With r²SCAN+rVV10, we obtain for the P2_13 CoSi(111)/P-3m1 SrZn2P2(0001) interface a shortest distance across of 2.23 Å and an interface dipole of 0.815 eV.
With r²SCAN+rVV10, we obtain for the Ccce AuSn4(110)/P-4m2 AlGaAs2(100) [zincblende (110)] interface a shortest distance across of 2.47 Å and an interface dipole of -0.37 eV.
With r²SCAN+rVV10, we obtain for I41/amd YSi2(001) on I-42d ZnSnAs2(110) a shortest distance across of 2.37 Å and an interface dipole of -0.14 eV.
With r²SCAN+rVV10, we obtain for Fm-3m Pt(100) on I41/amd ZrSiO4(110) a shortest distance across of 2.08 Å and an interface dipole of 0.730 eV.
With r²SCAN+rVV10, we obtain for the Fm-3m PtIn2(111)/P6_3/mmc GaS(0001) interface a shortest distance across of 3.01 Å and an interface dipole of 0.103 eV.
With r²SCAN+rVV10, we obtain for the Fm-3m Au(111)/I4_1/a SrAu2O4(110) interface a shortest distance across of 2.07 Å and an interface dipole of -0.248 eV.
Calculations on the I4_1md NbP(001)/P4_2/mnm ZnF2(100) interface with r²SCAN+rVV10 yield a shortest distance across of 2.10 Å.
With r²SCAN+rVV10, we obtain for the I4/mmm TiAl3(101)/P-3m1 HfS2(0001) interface a shortest distance across of 2.28 Å and an interface dipole of -0.743 eV.
With r²SCAN+rVV10, we obtain for the P4_2/mnm IrO2(110)/R-3 In6WO12(12-3-1) interface a shortest distance across of 1.98 Å and an interface dipole of 0.71 eV.
With r²SCAN+rVV10, we obtain for P-43m Cu3VS4(100) on Cmc21 Bi2SiO5(100) a shortest distance across of 1.85 Å.
With r²SCAN+rVV10, we obtain for Fd-3m C(100) on P41212 SiO2(001) a shortest distance across of 1.40 Å and an interface dipole of -1.18 eV.
Calculations on the Cmcm VB(010)/Pmn2_1 Te2SO7(010) interface with r²SCAN+rVV10 yield a shortest distance across of 2.06 Å and an interface dipole of -1.43 eV.
With r²SCAN+rVV10, we obtain for R-3m Sb(0001) on I-42m Cu2CdSnTe4(101) a shortest distance across of 2.92 Å and an interface dipole of -0.774 eV.
Calculations on P63/mmc PdTe(10-10) on F-43m ZnSe(110) with r²SCAN+rVV10 yield a shortest distance across of 2.72 Å and an interface dipole of -0.218 eV.
With r²SCAN+rVV10, we obtain for Fm-3m Ni(100) on P4/nmm Ba2OTe(001) a shortest distance across of 2.78 Å and an interface dipole of 3.14 eV.
With r²SCAN+rVV10, we obtain for the I4_1/amd ZrSiO4(100)/P-6c2 BaTiSi3O9(0001) interface a shortest distance across of 1.63 Å and an interface dipole of -0.19 eV.